Calculated properties

| Compound | Space group | System | Method | Remark | Magnetic moment [μ_B/atom] |
|---|---|---|---|---|---|
| Co2PdPt8 | C2/m | - | r2SCAN meta-GGA | - | 0.6 |
| CuMg2(PO4)2 | P-1 | - | r2SCAN+U | - | 0.1 |
| NiMn2N2 | I4/mmm | - | r2SCAN meta-GGA | - | 0.0 |
| O | P42/mnm | - | ωB97X | - | 1.0 |
| Ni2Co3Pd | P-6m2 | -0.5% biaxial strain in the (11-20) plane | r2SCAN meta-GGA | - | 1.3 |
| Co3S4 | Fd-3m | - | r2SCAN meta-GGA | in its own antiferromagnetic order | 0.0 |
| A15 Nb3Au | - | - | MS2 | - | 0.0 |
| Mg2CoAuN | P4/mmm | - | r2SCAN meta-GGA | - | 0.0 |
| NaIn2WF8 | C2/m | - | r2SCAN+U | - | 0.0 |
| Mn4Zn5 | I4/mmm | - | r2SCAN meta-GGA | - | 0.0 |
| MgNiSnO4 | Imma | - | r2SCAN+U | - | 0.0 |
| CoV | Pm-3m | - | HSE06 hybrid DFT | - | 1.0 |